Formula & Symmetry & Case & Functional & Remark & Result \\
\hline
Y2CuAu3 & P4mm & - & r²SCAN & - & free-carrier plasma frequency 4.52 eV; r.m.s. Fermi speed 6.59 ×10⁵ m/s; ρ·λ 16.7 ×10⁻¹⁶ Ω m²; ωp,min 4.35 eV; Drude plasma energy (maximum over directions) 4.61 eV; ρλ product along the best axis 16.4 ×10⁻¹⁶ Ω m² \\
Ti4ZnSi7 & I-4m2 & - & r²SCAN & - & Vzz at the Zn nucleus -0.86 ×10²¹ V/m²; ηQ(Zn) 0.00; magnitude of CQ(Zn) 2.52 MHz; highest nuclear quadrupole resonance frequency of zinc 0.757 MHz \\
CeAgOTe & P4/nmm & - & HSE & - & theoretical VBM–CBM gap 2.37 eV \\
ordered K0.5Na0.5AgNO3F & Imm2 & (011) face & r²SCAN & perhaps lowered by a distortion & γ_surf 0.24 J/m2 \\
Ga4NAs2Sb & I-4 & - & r²SCAN & without LO-TO splitting & highest phonon wavenumber at q = 0 (without LO–TO splitting) 512 cm-1 \\
Ag3Al4 & Imm2 & - & r²SCAN & - & energy width ΔE of the hyperbolic window 0.00 eV; interband ε2 averaged over 800–2500 nm 59 \\
Cu2CdGeTe3S & Cm & electrons & HSE06 with spin–orbit coupling & - & Seebeck coefficient S at T = 900 K and doping concentration 1e+18 cm⁻³ -377 uV/K; Seebeck coefficient S at T = 900 K and doping concentration 1e+19 cm⁻³ -311 uV/K; Seebeck coefficient S at T = 900 K and doping concentration 1e+20 cm⁻³ -150 uV/K \\
La3O4Br & Cmcm & absolute temperature 600 K & r²SCAN & - & lattice thermal conductivity along the a axis within a single 100 nm grain 2.0 W/mK; κL along b in a single 100 nm grain 0.97 W/mK; κL ∥ c (within one 100 nm grain) 1.7 W/mK \\